Within DFT-LDA, K2Pb2S3 in C2/m is found to have a conventional cell volume of 431.6 Å³ and a number of atoms in the cell of 14. Within r2SCAN+rVV10, orthorhombic BaLa2MgO5 in #71 is found to have a cell volume (Z = 2) of 277.2 Å³. cubic Pt12Sn3Pb in #229 was studied in PET-OMAD-S (machine-learned potential), where its volume of the unit cell equals 519.8 Å³ and its number of formula units Z equals 2. tetragonal Fe2Co4BeAs in #123 was studied in DFT (r2SCAN), where its unit cell volume equals 86.80 Å³ and its number of formula units Z equals 1. Within DFT (PBEsol), trigonal RbMgSbCl6 in #149 is found to have a cell volume V of 280.9 Å³ and a number of atoms in the cell of 9. Heusler AuAgZn2 was studied in DFT (r2SCAN), where its volume of the conventional unit cell equals 247.9 Å³ and its number of atoms in the cell equals 16. Within DFT-LDA, GeTi2C2Sn in P3m1 is found to have a unit-cell volume of 95.33 Å³, a number of atoms in the cell of 6 and a volume per atom of 15.89 Å³. KH3F4 in R-3c was studied in DFT (PBE), where its unit-cell volume (hexagonal axes, 48 atoms) equals 642.2 Å³ and its volume per atom equals 13.38 Å³. tetragonal Ag2Ni3Zn in #123 was studied in DFT (PBEsol), where its unit-cell volume equals 76.69 Å³, its number of atoms in the cell equals 6 and its volume per atom equals 12.78 Å³. tetragonal Ti6Ga2C in #123 was studied in DFT-LDA, where its unit cell volume (9 atoms) equals 128.7 Å³. montroydite (HgO) was studied in r2SCAN+rVV10, where its unit-cell volume equals 128.2 Å³ and its number of formula units Z equals 4. Hg3Zn3S4Te2 in Cm was studied in Stillinger-Weber (force field), where its volume of the conventional unit cell (24 atoms) equals 604.6 Å³ and its volume per atom equals 25.19 Å³. Within r2SCAN+rVV10, cubic Sc3AlCl3 in #221 is found to have a unit cell volume of 150.6 Å³ and a number of formula units Z of 1. monoclinic NaBa2Cu3S5 in #12 was studied in revPBE, where its volume of the unit cell (Z = 4) equals 985.6 Å³. Y5InSe4 in I4/m was studied in DFT (r2SCAN), where its cell volume V equals 505.2 Å³, its number of atoms in the cell equals 20 and its volume per atom equals 25.26 Å³. SnSSe in C2 was studied in DFT (PBEsol), where its unit cell volume (24 atoms) equals 594.2 Å³ and its volume per atom equals 24.76 Å³. Within rVV10, rhombohedral Y3C2 in #166 is found to have a conventional cell volume (hexagonal axes) of 321.2 Å³ and a number of formula units Z of 3. Within DFT (r2SCAN), rhombohedral Co2Sn3Te3 in #148 is found to have a cell volume (hexagonal axes, Z = 12) of 2288 Å³. orthorhombic PdGe was studied in vdW-DF-cx, where its unit cell volume (Z = 4) equals 127.4 Å³. Within DFT (PBEsol), tetragonal Sn2BiNbO6 in #123 is found to have a unit cell volume of 147.4 Å³, a number of atoms in the cell of 10 and a volume per atom of 14.74 Å³. Within DFT (r2SCAN), cubic K3SbS3 in #198 is found to have a conventional cell volume (Z = 4) of 855.1 Å³. post-perovskite CaPtO3 was studied in r2SCAN+rVV10, where its cell volume equals 226.0 Å³ and its number of formula units Z equals 4. tavorite-type LiCr(PO4)F was studied in r2SCAN+rVV10, where its unit-cell volume (16 atoms) equals 166.2 Å³. Within vdW-DF-cx, Tm2PtO2S2Cl2 in P-3m1 is found to have a unit cell volume of 170.5 Å³, a number of atoms in the cell of 9 and a volume per atom of 18.94 Å³.